First-principles data

HgB2O4 (C2/c) by r²SCAN → volume of the unit cell 322.0 Å³, number of formula units Z 4, volume per atom 11.50 Å³